DFT results

## tetragonal Y2MgPd2 (P4/mbm), wavelength: 633, thickness: 10
PBEsol results
average C_abs/V of a small sphere in water (λ = 400–700 nm): 21.6 μm² per μm³
average C_abs/V of a small sphere in water (λ = 700–1350 nm): 5.4 μm² per μm³
imaginary part of the interband dielectric function averaged over 800–2500 nm: 41.6

## rhombohedral SnSb2Te (R3m)
r2SCAN results
average C_abs/V of a small sphere in water (λ = 400–700 nm): 8.2 μm² per μm³

## Nb2In7C (P-3m1), wavelength: 633, thickness: 10
PBEsol results
average C_abs/V of a small sphere in water (λ = 400–700 nm): 7.6 μm² per μm³
average C_abs/V of a small sphere in water (λ = 700–1350 nm): 1.6 μm² per μm³
imaginary part of the interband dielectric function averaged over 800–2500 nm: 101.5

## tetragonal Mg2Ru2Ge (P4/mbm), wavelength: 633, thickness: 10
PBEsol results
average C_abs/V of a small sphere in water (λ = 400–700 nm): 17.9 μm² per μm³
average C_abs/V of a small sphere in water (λ = 700–1350 nm): 3.6 μm² per μm³
imaginary part of the interband dielectric function averaged over 800–2500 nm: 19.4

## HfPdSi (Pnma)
r2SCAN results
average C_abs/V of a small sphere in water (λ = 400–700 nm): 13.1 μm² per μm³

## orthorhombic Th3Ru (Cmcm), wavelength: 633, thickness: 10
PBEsol results
average C_abs/V of a small sphere in water (λ = 400–700 nm): 11.1 μm² per μm³
average C_abs/V of a small sphere in water (λ = 700–1350 nm): 2.5 μm² per μm³
imaginary part of the interband dielectric function averaged over 800–2500 nm: 84.9

## orthorhombic ScZr3Ni2 (Fmm2), wavelength: 633, thickness: 10
PBEsol results
average C_abs/V of a small sphere in water (λ = 400–700 nm): 14.6 μm² per μm³
average C_abs/V of a small sphere in water (λ = 700–1350 nm): 3.6 μm² per μm³
imaginary part of the interband dielectric function averaged over 800–2500 nm: 63.7

## Sn2As12P7 (P-3), wavelength: 633, thickness: 10
r2SCAN results
average C_abs/V of a small sphere in water (λ = 400–700 nm): 7.6 μm² per μm³
average C_abs/V of a small sphere in water (λ = 700–1350 nm): 4.1 μm² per μm³
imaginary part of the interband dielectric function averaged over 800–2500 nm: 9.3